DFT results

Calculations on Ge2VI6 (C2/m) with r²SCAN+U+rVV10 yield a layer electron affinity of 3.28 eV, a layer net moment of 3 μB per formula unit, a layer thickness between outermost nuclei of 3.58 Å, a layer strain when freed of 0.0 %, a layer spacing in the crystal of 6.89 Å and a shortest contact between layers of 4.16 Å.
With r²SCAN+rVV10, we obtain for monoclinic CrS<sub>4</sub>V (C2) a layer electron affinity of 5.74 eV, a layer net moment of 3 μB per formula unit, a layer thickness between outermost nuclei of 2.86 Å, a layer strain when freed of 0.0 %, a layer spacing in the crystal of 5.85 Å and a shortest contact between layers of 3.55 Å.
With r²SCAN+rVV10, we obtain for monoclinic I<sub>2</sub>NbS<sub>2</sub> (C2/m) a layer electron affinity of 4.03 eV, a layer thickness between outermost nuclei of 4.07 Å, a layer strain when freed of 0.0 %, a layer spacing in the crystal of 6.95 Å and a shortest contact between layers of 3.96 Å.